Computed values

Q: What does DFT (r2SCAN) give for Ga2 Pa1 Ru1 (P21/m)?
A: The optical dielectric constant (real part, 633 nm) is 12 and the imaginary part of the relative permittivity at 633 nm is 27.

Q: What does DFT (r2SCAN) give for Co2 P1 Pd1 (Cmcm)?
A: The optical dielectric constant (real part, 633 nm) is -1.8 and the imaginary part of the relative permittivity at 633 nm is 22.

Task: estimate the DFT (r2SCAN) result for Cr4 Nb1 W1 (F-43m).
Answer: optical dielectric constant (real part, 633 nm) 11 and imaginary part of the relative permittivity at 633 nm 44

Task: estimate the DFT (r2SCAN) result for In1 Ru4 Zr5 (P4/mmm).
Answer: optical dielectric constant (real part, 633 nm) 3.1 and imaginary part of the relative permittivity at 633 nm 26

Task: estimate the DFT (r2SCAN) result for Cu4 Ge2 La1 (Cmmm).
Answer: optical dielectric constant (real part, 633 nm) -2.2 and imaginary part of the relative permittivity at 633 nm 14

Q: What does DFT (r2SCAN) give for Ag3 In1 Sr1 (Cm)?
A: The optical dielectric constant (real part, 633 nm) is -15 and the imaginary part of the relative permittivity at 633 nm is 14.

Task: estimate the DFT (r2SCAN) result for Au5Sb3 (P4/mmm).
Answer: optical dielectric constant (real part, 633 nm) -25 and imaginary part of the relative permittivity at 633 nm 20

Q: What does DFT (r2SCAN) give for Ge2 Hf3 P1 (Immm)?
A: The optical dielectric constant (real part, 633 nm) is 9.8 and the imaginary part of the relative permittivity at 633 nm is 17.

Q: What does DFT (r2SCAN) give for La5Pt2As (I4/mcm)?
A: The optical dielectric constant (real part, 633 nm) is -6.3 and the imaginary part of the relative permittivity at 633 nm is 13.

Task: estimate the DFT (r2SCAN) result for ScZrCd6 (P-6m2).
Answer: optical dielectric constant (real part, 633 nm) -2.9 and imaginary part of the relative permittivity at 633 nm 15

Q: What does DFT (r2SCAN) give for Mg1 Rh2 Si2 Y1 (P-3m1)?
A: The optical dielectric constant (real part, 633 nm) is 3.6 and the imaginary part of the relative permittivity at 633 nm is 12.

Task: estimate the DFT (r2SCAN) result for Al1 Cu3 (Pnma).
Answer: optical dielectric constant (real part, 633 nm) -16 and imaginary part of the relative permittivity at 633 nm 7.8

Task: estimate the DFT (r2SCAN) result for Ag3 Mg1 Zn3 (P63/m).
Answer: optical dielectric constant (real part, 633 nm) -17 and imaginary part of the relative permittivity at 633 nm 9.1

Task: estimate the DFT (r2SCAN) result for Hf1 Mn1 Si1 (P-62m).
Answer: optical dielectric constant (real part, 633 nm) 3.4 and imaginary part of the relative permittivity at 633 nm 22

Q: What does DFT (r2SCAN) give for Ti2NiRh2 (Cmc21)?
A: The optical dielectric constant (real part, 633 nm) is 7.6 and the imaginary part of the relative permittivity at 633 nm is 29.

Q: What does DFT (r2SCAN) give for Ge3 Ir4 La2 Sc1 (P-4m2)?
A: The optical dielectric constant (real part, 633 nm) is 10 and the imaginary part of the relative permittivity at 633 nm is 13.

Q: What does DFT (r2SCAN) give for YIrIn4 (Cmcm)?
A: The optical dielectric constant (real part, 633 nm) is -1.2 and the imaginary part of the relative permittivity at 633 nm is 23.

Q: What does DFT (r2SCAN) give for Rh2 Sc1 Si3 (I4/mmm)?
A: The optical dielectric constant (real part, 633 nm) is -1.5 and the imaginary part of the relative permittivity at 633 nm is 14.

Task: estimate the DFT (r2SCAN) result for Rh7 Sb6 Y4 (Im-3m).
Answer: optical dielectric constant (real part, 633 nm) -0.09 and imaginary part of the relative permittivity at 633 nm 20

Q: What does r2SCAN+U give for SnTaV2O8 (Cmmm)?
A: The optical dielectric constant (real part, 633 nm) is 6.3 and the imaginary part of the relative permittivity at 633 nm is 0.55.

Task: estimate the DFT (r2SCAN) result for Ge3 Pd5 Sr1 (Cmcm).
Answer: optical dielectric constant (real part, 633 nm) -4.5 and imaginary part of the relative permittivity at 633 nm 16

Q: What does DFT (r2SCAN) give for Ag1 Ba2 F2 O2 (I4/mmm)?
A: The optical dielectric constant (real part, 633 nm) is 0.90 and the imaginary part of the relative permittivity at 633 nm is 0.73.

Task: estimate the DFT (r2SCAN) result for N1 Rh2 Ti4 (Fd-3m).
Answer: optical dielectric constant (real part, 633 nm) 6.5 and imaginary part of the relative permittivity at 633 nm 19

Task: estimate the DFT (r2SCAN) result for Fe2 Ir1 Ni1 (Cmmm).
Answer: optical dielectric constant (real part, 633 nm) 0.00 and imaginary part of the relative permittivity at 633 nm 39